Computed values

Formula	Space group	Functional	Valence spin splitting [meV]	Valence spin splitting coefficient α [eV Å]	Conduction spin splitting [meV]	Conduction spin splitting coefficient α [eV Å]
KYMgS3	P21/m	r2SCAN + spin-orbit coupling	0.00	0.00	0.00	0.00
CsRbBr2	P4/mmm	r2SCAN + spin-orbit coupling	0.00	0.00	0.00	0.00
Cs2SrV4O12	P4/mmm	r2SCAN + spin-orbit coupling	0.00	0.00	0.00	0.00
zirconium diselenide	P63/mmc	r2SCAN + spin-orbit coupling	0.00	0.00	0.00	0.00